Ga7As4Sb3 (space group R3) by PET-OMAD-S (machine-learned potential) -> volume of the conventional unit cell (hexagonal axes, 42 atoms) 1051 Å³
Fe3AlSi2 (space group No. 191) by r2SCAN meta-GGA -> volume of the conventional unit cell (6 atoms) 80.76 Å³
tetragonal potassium superoxide by HSE06+D3 -> volume of the conventional unit cell 100.2 Å³, number of formula units Z 2
Sr6Ge5N2 (space group No. 59) by r2SCAN meta-GGA -> volume of the conventional unit cell 659.4 Å³, number of formula units Z 2
UPuO4 (space group No. 166) by r²SCAN+U -> volume of the conventional unit cell (hexagonal axes, Z = 3) 242.5 Å³
La3LuN2Se2F2 (space group Cm) by r2SCAN meta-GGA -> volume of the conventional unit cell 426.2 Å³, number of formula units Z 2
Ir8Ni3 (space group No. 12) by MACE-MPA-0 (machine-learned potential) -> volume of the conventional unit cell (22 atoms) 299.5 Å³, volume per atom 13.61 Å³
SnSi5Ge6 (space group No. 156) by GFN1-xTB (tight binding) -> volume of the conventional unit cell 286.3 Å³, number of formula units Z 1
zinc aluminate spinel (space group No. 227) by optB86b-vdW -> volume of the conventional unit cell (56 atoms) 537.5 Å³
K6CuSi2O8 (space group No. 2) by r²SCAN+U -> volume of the conventional unit cell (17 atoms) 288.0 Å³, volume per atom 16.94 Å³
K2NiF4-type rubidium tetrachlorocadmate by r²SCAN+rVV10 -> volume of the conventional unit cell 430.9 Å³, number of formula units Z 2, volume per atom 30.78 Å³
KMn4As3 (space group No. 123) by r2SCAN meta-GGA -> volume of the conventional unit cell 179.0 Å³, number of formula units Z 1
Na5Nd4Cu(BO3)6 (space group Cm) by r2SCAN meta-GGA -> volume of the conventional unit cell 817.4 Å³, number of formula units Z 2
Sn3Se5 (space group No. 11) by r²SCAN+rVV10 -> volume of the conventional unit cell (Z = 2) 428.0 Å³, volume per atom 26.75 Å³
Bi2SnS4 (space group No. 62) by HSE06 hybrid DFT -> volume of the conventional unit cell (Z = 4) 741.2 Å³
Zn3CdGa2N2O4 (space group No. 1) by HSE06 hybrid DFT -> volume of the conventional unit cell 149.6 Å³, number of formula units Z 1
HgNSe3 (space group No. 12) by vdW-DF-cx -> volume of the conventional unit cell (Z = 4) 437.8 Å³
BeAlSnP3 (space group No. 44) by r2SCAN meta-GGA -> volume of the conventional unit cell (12 atoms) 244.2 Å³
MnVOF5·4H2O (space group No. 4) by r²SCAN+U+rVV10 -> volume of the conventional unit cell 364.0 Å³, number of atoms in the cell 40
WS2 (space group P21/m) by DFT (PBE) -> volume of the conventional unit cell 395.3 Å³, number of formula units Z 6, volume per atom 21.96 Å³
LaAuGa2 (space group No. 63) by r2SCAN meta-GGA -> volume of the conventional unit cell (Z = 4) 353.0 Å³
LaTe2 (lanthanum ditelluride) (space group No. 12) by r2SCAN meta-GGA -> volume of the conventional unit cell (12 atoms) 448.8 Å³
ordered Ba0.75Sr0.05Ca0.2 (space group No. 123) by r2SCAN meta-GGA -> volume of the conventional unit cell 1212 Å³, number of atoms in the cell 20, volume per atom 60.62 Å³
SnGeSSe (space group No. 59) by optB88-vdW -> volume of the conventional unit cell (8 atoms) 204.7 Å³
La4S3 (space group I-43d) by r2SCAN meta-GGA -> volume of the conventional unit cell (Z = 4) 689.1 Å³
Li13Sb3Te2 (space group No. 12) by DFT (PBEsol) -> volume of the conventional unit cell 679.3 Å³, number of atoms in the cell 36
Ca2Fe3O8 (space group No. 12) by r2SCAN meta-GGA -> volume of the conventional unit cell 306.5 Å³, number of atoms in the cell 26
BiCuOS (bismuth copper oxysulfide) (space group No. 129) by HSE06 hybrid DFT -> volume of the conventional unit cell (Z = 2) 128.2 Å³
GaTeBr (space group No. 58) by r²SCAN+rVV10 -> volume of the conventional unit cell 369.8 Å³, number of formula units Z 4
UFeAl (space group No. 189) by TM (remark: doubtful) -> volume of the conventional unit cell (9 atoms) 143.1 Å³, volume per atom 15.90 Å³
SrTiO3 (strontium titanate) (space group No. 46) by r2SCAN meta-GGA -> volume of the conventional unit cell 239.0 Å³, number of atoms in the cell 20
HoFe6Al6 (space group No. 71) by DFT (PBE) -> volume of the conventional unit cell 364.8 Å³, number of formula units Z 2